Computed values

AgInSnSe$_{4}$ (I-4) | HSE06 | minimum direct CB1–CB2 splitting near the CBM (HSE06, up to 5 eV): 1.66 eV